TlInO2 (R-3m) / r2SCAN+rVV10 / unit cell volume (hexagonal axes, Z = 3): 182.8 Å³
PbAs2O6 (P-31m) / GGA-PBEsol / volume of the conventional unit cell: 115.1 Å³ / number of atoms in the cell: 9
ReOsAl₂ intermetallic (P4/nmm, #129) / r²SCAN / conventional cell volume (Z = 2): 111.3 Å³
chalcopyrite AgAlS₂ / r2SCAN-L / unit cell volume (Z = 4): 340.5 Å³ / volume per atom: 21.28 Å³
Sc3PdC (I4/mcm) / GGA-PBEsol / unit cell volume (20 atoms): 341.8 Å³
Mg₃Pt₄Zn intermetallic (I4/mmm, #139) / r²SCAN / unit-cell volume: 241.4 Å³ / number of formula units Z: 2
Cd₂TeS (P4̄m2, #115) / GGA-PBEsol / cell volume: 117.0 Å³ / number of formula units Z: 1
titanium nitride (TiN) / MEAM (force field) / unit cell volume (Z = 4): 76.33 Å³
ZrNbSi (I4/mmm) / r²SCAN / unit cell volume (Z = 4): 217.6 Å³
NbSbCl (P3m1, #156) / PBE+D3(BJ) / unit-cell volume (3 atoms): 64.78 Å³
Hf₂Nb₃CN₄ (Cm, #8) / PET-OMat-S (machine-learned potential) / volume of the conventional unit cell: 230.0 Å³ / number of formula units Z: 2 / volume per atom: 11.50 Å³
Cu₄Te₃Se (Pmm2, #25) / r²SCAN / unit cell volume: 183.8 Å³ / number of formula units Z: 1 / volume per atom: 22.97 Å³
TiTa₃Ru₄ intermetallic (Pmmm, #47) / r²SCAN / cell volume V: 123.4 Å³ / number of atoms in the cell: 8 / volume per atom: 15.42 Å³
LaCrSbO₆ (C2, #5) / r2SCAN+U / volume of the conventional unit cell: 240.1 Å³ / number of atoms in the cell: 18 / volume per atom: 13.34 Å³
CsGeSbI₆ (P312, #149) / GGA-PBEsol / unit cell volume (Z = 1): 435.7 Å³ / volume per atom: 48.42 Å³
aluminum tantalum oxide (AlTaO₄) (Cmmm, #65) / r²SCAN / conventional cell volume (12 atoms): 123.9 Å³
mercury beryllium sulfide (HgBe₄S₅) (I4̄m2, #119) / PET-OMAD-S+D3(BJ) (machine-learned potential) / unit cell volume (Z = 2): 310.9 Å³
titanium tantalum carbide (Ti₂TaC₃) (Immm, #71) / LDA / cell volume: 121.4 Å³ / number of atoms in the cell: 12
ScB2AlN4 (P-42m) / GGA-PBE / volume of the conventional unit cell (8 atoms): 72.03 Å³
half-Heusler TiRhBi / LDA / volume of the conventional unit cell (12 atoms): 232.4 Å³ / volume per atom: 19.37 Å³
Te (Pm-3m) / r2SCAN+D3(BJ) / unit cell volume: 31.55 Å³ / number of atoms in the cell: 1
lanthanum titanium nitride (La₄TiN₅) (I4, #79) / r²SCAN / unit cell volume: 335.4 Å³ / number of formula units Z: 2 / volume per atom: 16.77 Å³
CsNa₂Bi intermetallic (R3̄m, #166) / HSEsol / unit-cell volume (hexagonal axes): 463.8 Å³ / number of atoms in the cell: 12
Ni₂GeTe (P3m1, #156) / r²SCAN / unit cell volume: 139.0 Å³ / number of formula units Z: 2
CoTi₂ intermetallic (Fm3̄m, #225) / GGA-PBEsol / conventional cell volume: 186.8 Å³ / number of formula units Z: 4 / volume per atom: 15.56 Å³
NbC (P-6m2) / GGA-PBE / unit cell volume: 23.23 Å³ / number of atoms in the cell: 2 / volume per atom: 11.61 Å³
yttrium indium nitride (YInN₂) (P4/mmm, #123) / LAK / volume of the unit cell: 56.59 Å³ / number of formula units Z: 1
tetragonal PdO (P4₂/mmc, #131) / r²SCAN / conventional cell volume (4 atoms): 50.14 Å³
barium strontium nickel fluoride (BaSrNiF₆) (P3m1, #156) / PET-OMat-S (machine-learned potential) / unit cell volume (Z = 1): 127.0 Å³ / volume per atom: 14.11 Å³
Cu5PtNi2 (I4/mmm) / GGA-PBEsol / unit cell volume (16 atoms): 185.1 Å³
iron cobalt germanide (Fe₃Co₄Ge) (P4/mmm, #123) / r²SCAN / cell volume (8 atoms): 92.40 Å³
Li₇N₂F (R3m, #160) / GGA-PBEsol / unit cell volume (hexagonal axes): 277.8 Å³ / number of atoms in the cell: 30